Ru3RhCo2Al6 (Cmmm) was studied in r²SCAN, where its unit-cell volume (24 atoms) equals 303.3 Å³.

RhAs (Pnma) was studied in r²SCAN+rVV10, where its unit-cell volume equals 123.6 Å³ and its number of formula units Z equals 4.

Within PW91, AuPO₂ (R-3m) is found to have a unit-cell volume (hexagonal axes) of 163.2 Å³, a number of formula units Z of 3 and a volume per atom of 13.60 Å³.

Tl2SnGeCl6 (Cm) was studied in r²SCAN+rVV10, where its unit-cell volume equals 618.0 Å³ and its number of formula units Z equals 2.

zinc selenide (P6₄22) was studied in PET-OMAD-S (machine-learned potential), where its unit-cell volume equals 121.0 Å³ and its number of atoms in the cell equals 6.

Within SG4, AgCu₅Sc₄ (Amm2) is found to have a unit-cell volume (20 atoms) of 321.6 Å³.

Within PET-OMat-S (machine-learned potential), Hf2ZrTiO8 (Cmmm) is found to have a unit-cell volume (24 atoms) of 294.6 Å³.

Within GGA-PBEsol, WBaSb₂ (I4/mmm) is found to have a unit-cell volume of 441.8 Å³, a number of formula units Z of 4 and a volume per atom of 27.62 Å³.

VCs₃O₃S (P2₁/m) was studied in r²SCAN+rVV10, where its unit-cell volume equals 403.7 Å³ and its number of atoms in the cell equals 16.

In₄PAsSb₂ (Pmm2) was studied in r²SCAN, where its unit-cell volume equals 247.7 Å³ and its number of formula units Z equals 1.

AlIn₇Bi₈O₂₄ (P1) was studied in r²SCANh, where its unit-cell volume equals 555.2 Å³ and its number of formula units Z equals 1.

Within MACE-MPA-0 (machine-learned potential), Mo₂WGeSi₅ (Cm) is found to have a unit-cell volume (Z = 2) of 248.7 Å³.

GaTa₂C MAX phase was studied in AM05, where its unit-cell volume (Z = 2) equals 111.5 Å³.

ordered Ga₀.₅In₀.₅As₀.₅Sb₀.₅ (P3m1) was studied in PET-MAD-S 1.6 (machine-learned potential), where its unit-cell volume (4 atoms) equals 114.7 Å³.

Within r²SCAN+D3(BJ), C₈H₅ClN₄ (P-1) is found to have a unit-cell volume of 396.8 Å³, a number of atoms in the cell of 36 and a volume per atom of 11.02 Å³.

Au₂SiSe₃ (Cmc2₁) was studied in SCAN, where its unit-cell volume equals 633.6 Å³, its number of atoms in the cell equals 24 and its volume per atom equals 26.40 Å³.